First-principles data

crystal & space group & method & result \\
\hline
As$_2$SY$_3$ & Immm, No. 71 & r2SCAN & C$_{44}$ 44.7 GPa; C$_{55}$ 86.9 GPa; C$_{66}$ 45.8 GPa \\
ordered Sn$_{0.5}$Ge$_{0.5}$S$_{0.25}$Se$_{0.75}$ & Pm, No. 6 & MS1 & conduction-band effective mass 0.35 m0 \\
Tl2Cr2TeSe6 & C2/m & r2SCAN+rVV10 & EFG tensor eigenvalue V$_{zz}$ for Tl -11.1 ×10²¹ V/m²; thallium electric field gradient (EFG) asymmetry parameter 0.01; EFG tensor eigenvalue V$_{zz}$ for Cr 0.131 ×10²¹ V/m²; chromium electric field gradient (EFG) asymmetry parameter 0.62; magnitude of the Cr quadrupole coupling constant 0.476 MHz; highest nuclear quadrupole resonance frequency of chromium 0.253 MHz \\
As$_2$Ba$_2$Se$_5$ & P2$_1$, No. 4 & r2SCAN+rVV10 & C$_{44}$ 17.1 GPa; C$_{55}$ 23.5 GPa; C$_{66}$ 18.5 GPa; C$_{15}$ -2.6 GPa; C$_{25}$ -0.3 GPa; C$_{35}$ -0.3 GPa \\